DFT results

rhombohedral BaB2O4(11-20) deposited on cubic SrCl2(111)
functional: r2SCAN+rVV10
work of separation W_sep: 0.60 J m-2
minimum interfacial distance: 2.42 Å
interfacial dipole: -1.69 eV

CaNiSb2 (P4/nmm)
functional: DFT (r2SCAN)
volume per atom: 23 Å³/atom

ScHfN (P-6m2)
functional: SCAN
remark: doubtful: it includes the strain energy of another functional's geometry
heat of formation: -1.4 eV per atom

ZnCo2CaGe2 (#164)
functional: DFT (r2SCAN)
main component Vzz of the EFG tensor at Ca: -0.50 ×10²¹ V/m²
calcium electric field gradient (EFG) asymmetry parameter: 0.00
Ca NQCC (absolute value): 0.496 MHz
highest zero-field quadrupole resonance frequency of the Ca nuclei: 0.106 MHz
main component Vzz of the EFG tensor at Co: 3.36 ×10²¹ V/m²
cobalt electric field gradient (EFG) asymmetry parameter: 0.00

Al2Ca3N4 (100) surface (#14), Ca termination above N, from the bulk band edges
functional: DFT (r2SCAN)
E_vac − E_CBM: 0.9 eV

ZrSc3O (#221), V_Sc^{0}, 40-site supercell
functional: HISS
DOS within ~0.4 eV of EF: 1.048 states/eV per atom

PdSmSi (#62)
functional: DFT (r2SCAN)
mean ε2 over 800–2500 nm (interband only, no Drude term): 21

TaTiSbO6 (#163)
functional: DFT (r2SCAN)
average Bader volume per Ti atom: 6.8 Å^3
average Bader volume per Ta atom: 9.0 Å^3
average Bader volume per Sb atom: 15.6 Å^3
average Bader volume per O atom: 13.4 Å^3

AgGe2Te4 (#111)
functional: r2SCAN+rVV10
ωp: 2.95 eV
root-mean-square Fermi velocity: 5.06 ×10⁵ m/s
resistivity–mean free path product (ρλ): 28.8 ×10⁻¹⁶ Ω m²
ωp,min: 2.74 eV
ωp,max: 3.05 eV
product of resistivity and electron mean free path along the most favourable axis: 27.5 ×10⁻¹⁶ Ω m²

HfTaPdSb3 (I212121)
functional: vdW-DF2
heat of formation: -0.1 eV per atom

Pt2Y6Se3S (#12)
functional: hybrid DFT (HSE06)
calculated electronic band gap: 0.0 eV

Ga2CaSe4 (#70), vanadium replacing gallium, 32h position, fractional coordinates 0.08, 0.3, 0.25, optimal growth conditions for forming this defect
functional: r2SCAN with HSE06 band edges
formation energy in the +2 charge state with the Fermi level at the valence band maximum: -0.13 eV
formation energy in the +1 charge state with the Fermi level at the valence band maximum: 0.06 eV
formation energy in the 0 charge state with the Fermi level at the valence band maximum: 0.79 eV
formation energy in the -1 charge state with the Fermi level at the valence band maximum: 2.89 eV
formation energy in the -2 charge state with the Fermi level at the valence band maximum: 6.17 eV

Ti6Li2O13 (#12)
functional: DFT (r2SCAN)
electronic contribution to the dielectric constant: 4.65
lattice contribution to the static dielectric constant: 24.7
refractive index (RI): 2.16
Δn: 0.257
normal-incidence reflectance below the band gap: 0.134
electronic polarizability αe: 34.1 Å³ per formula unit

LaFe2Ge2 (I4/mmm), double counting: fixed, bands: r2scan, kelvin: 600
functional: r2SCAN+DMFT at 600 K with a fixed double counting
percentage of magnetic-ion-derived states at the poorer edge of the DMFT gap Eg, reported as 0 if Eg is zero or set by a wide band: 0.00 %

MgCaBaSb2 (#36), free carriers (electrons)
functional: HSE06 + SOC
peak relaxation-time-normalized power factor at 300 K: 3.5 ×10¹⁰ W/(m K² s)
peak relaxation-time-normalized power factor at 600 K: 9.6 ×10¹⁰ W/(m K² s)
peak relaxation-time-normalized power factor at 900 K: 20 ×10¹⁰ W/(m K² s)

ZnCo2Zr3 (#123)
functional: DFT (r2SCAN)
magnetic moment per atom: 0.0 μ_B/atom